DFT results

Task: estimate the r²SCAN + spin-orbit coupling result for Rb$_{3}$In(OH)$_{6}$ [No. 167].
Answer: spin-splitting energy ΔE (VB) 0.00 meV, valence-band linear Rashba/Dresselhaus spin-splitting coefficient 0.00 eV Å, spin splitting Δ$_{CB}$ 0.00 meV and conduction band spin splitting parameter α$_{c}$ 0.00 eV Å

Q: What does rSCAN give for AuInPd [No. 216] (remark: doubtful: the cell and its end members may not have kept one structure)?
A: The energy of mixing ΔE$_{mix}$ (reference states: AuIn$_{2}$ and AuPd$_{2}$, both in space group Fm-3m) is -229.4 meV atom⁻¹.

Q: What does r²SCAN+rVV10 give for Gd$_{3}$Au$_{3}$Bi$_{4}$ [No. 220] (temp. 300 K)?
A: The third-order force as a percentage of the second-order force for classical thermal displacements is 20, the % of heat-carrying phonon scattering from 4ph processes is 5 and the tunnelling contribution as a percentage of thermal conductivity is 11.

Task: estimate the r2SCAN meta-GGA result for MgMn$_{3}$Te$_{4}$ [No. 115].
Answer: antiferromagnetic transition temperature 96 K, mean-field critical temperature 190 K, paramagnetic Curie–Weiss temperature -418 K and magnon energy bandwidth 28 meV

Q: What does r²SCAN+rVV10 give for C10H32CuN2O14P4 [P-1]?
A: The principal component of the electric field gradient at the nitrogen site is 2.81 ×10²¹ V/m², the quadrupole asymmetry parameter for nitrogen is 0.10, the size of the N NMR quadrupolar coupling C$_{Q}$ is 1.39 MHz, the highest NQR transition frequency for N is 1.08 MHz, the principal component of the electric field gradient at the copper site is -14.8 ×10²¹ V/m² and the quadrupole asymmetry parameter for copper is 0.05.

Q: What does r²SCAN + spin-orbit coupling give for In2SnTeO8 [Cmmm]?
A: The spin-splitting energy ΔE (VB) is 0.00 meV, the valence-band linear Rashba/Dresselhaus spin-splitting coefficient is 0.00 eV Å, the spin splitting Δ$_{CB}$ is 0.00 meV and the conduction band spin splitting parameter α$_{c}$ is 0.00 eV Å.

Q: What does HSE06 hybrid DFT give for CuSi$_{2}$P$_{3}$ [No. 44]?
A: The theoretical energy gap is 0.27 eV.

Q: What does r2SCAN meta-GGA give for Co$_{2}$RuInC [No. 123]?
A: The optical dielectric constant (real part, 633 nm) is 1.1 and the imaginary part of the relative permittivity at 633 nm is 22.